{"formula": "Sn4AsTe3", "sg": "P4/mmm", "xc": "r2SCAN+rVV10", "λ_dip (reflectance) [nm]": 500, "reflectivity at the bottom of the spectral dip [%]": 69}
{"formula": "PuNb2O8", "sg": "C2/m", "xc": "r2SCAN+U", "size of the spin moment per plutonium atom with spin-orbit interaction included [μB]": 1.56, "total spin moment (SOC included) [μB per formula unit]": 1.90}
{"formula": "MnGaGe", "sg": "I4/mmm", "xc": "r²SCAN", "Mn magnetic moment [μB]": 3.24, "Ga magnetic moment [μB]": -0.06, "Ge magnetic moment [μB]": -0.09, "expt.": "MnGaGe (Cu2Sb type, P4/nmm): ordered moment = 1.66 μB (for Mn, M(I) site)"}
{"formula": "Ti3Al", "sg": "P63/mmc", "xc": "PET-OMAD-S (machine-learned potential)", "lowest zone-center optical phonon frequency (negative if imaginary) [1/cm]": 39.87}
{"formula": "Cs3Ag2PbBr9", "sg": "P-3m1", "xc": "r2SCAN+rVV10", "total DOS at the Fermi energy calculated with SOC [per eV per atom]": 0.34}
{"formula": "Cu4Zn4Ga", "sg": "I4/mmm", "xc": "r²SCAN", "bulk modulus B [GPa]": 126}
{"formula": "ZnInGaO4", "sg": "R3m", "case": "lead substituting for zinc", "xc": "DD-RSH-CAM", "remark": "further charges may be stable", "emission linewidth at 300 K for hole capture by the +1 charge state [eV]": 0.69}
{"formula": "SrNiP2O7", "sg": "P21/c", "case": "at 300 K", "xc": "r2SCAN+U", "ω at 50% κ_ph accumulation [1/cm]": 56, "ω at 90% κ_ph accumulation [1/cm]": 145}